{"formula": "monoclinic LaY₇O₁₂", "sg": "C2/c, #15", "case": "zirconium dopant on a lanthanum site (ZrLa)", "xc": "HSE06", "remark": "further charges may be stable", "(+/0) CTL above the VBM [eV]": 4.84, "(+/0) CTL below the CBM [eV]": 0.73, "(0/-) CTL above the VBM [eV]": 5.41, "(0/-) CTL below the CBM [eV]": 0.16}